DFT results

1. CaAg₂In in Fm3̄m, No. 225: HISS volume of the conventional unit cell (Z = 4) 351.8 Å³, volume per atom 21.99 Å³
2. ZrSi₄GeN₈ in I4̄, No. 82: MACE-MPA-0 (machine-learned potential) unit cell volume 309.9 Å³, number of atoms in the cell 28, volume per atom 11.07 Å³
3. Hf₃ZrSb₂ in C2/m, No. 12: optPBE-vdW unit cell volume 270.4 Å³, number of formula units Z 2
4. Li2Ta3Nb3O16 in C2: r²SCAN unit-cell volume (48 atoms) 550.1 Å³